Computed values

Q: What does r²SCAN give for LaSn (Pm-3m) (remark: doubtful: the cell is unstable against strain in DFT)?
A: The c11 is -12.42 GPa, the c12 is 86.32 GPa and the c44 is -23.26 GPa.

Task: estimate the PET-MAD-S 1.6 (machine-learned potential) result for MgPb7SSe7 (P3m1, #156).
Answer: c11 43.41 GPa, c12 52.71 GPa, c13 11.47 GPa, c33 93.74 GPa and c44 11.46 GPa

Task: estimate the PET-MAD-S 1.6 (machine-learned potential) result for Mg2Ga6N (Fm-3m, #225).
Answer: c11 13.14 GPa, c12 68.51 GPa and c44 -5.29 GPa

Task: estimate the MACE-MPA-0 (machine-learned potential) result for PtNi3Cu3Al (R3m).
Answer: c11 279.6 GPa, c12 128.3 GPa, c13 89.37 GPa, c33 292.2 GPa and c44 32.29 GPa

Q: What does MACE-MPA-0 (machine-learned potential) give for TaAu2 (I4/mmm, #139) (remark: doubtful: the cell is unstable against strain in DFT)?
A: The c11 is 214.7 GPa, the c12 is 251.2 GPa, the c13 is 188.0 GPa, the c33 is 310.3 GPa and the c44 is 67.20 GPa.